Computed values

crystal & space group & case & method & unrelaxed formation energy [eV] & change of net moment [μB] \\
\hline
CsSnS$_3$ & P-1 & neutral vacant S site, 2i site at (0.17, 0.61, 0.61), S-rich conditions & r2SCAN+rVV10 & 1.73 & 0.0 \\